Zn2Cd3O5 (space group R-3m, no. 166) by PET-MAD-S 1.6 (machine-learned potential) -> cell volume V (hexagonal axes, 30 atoms) 349.1 Å³, volume per atom 11.64 Å³
Ga2ZnSiP4 (space group I-42m, no. 121) by r²SCAN -> cell volume V 313.1 Å³, number of formula units Z 2
Co6MgAs2P2 (space group Amm2, no. 38) by r²SCAN -> cell volume V 263.8 Å³, number of formula units Z 2, volume per atom 11.99 Å³
Y2PI2 (space group R-3m, no. 166) by r2SCAN+D4 -> cell volume V (hexagonal axes) 463.4 Å³, number of atoms in the cell 15